Ru2SeS3 (space group P2_1, no. 4); r2SCAN+rVV10; magnetic moment 0.0 μB per atom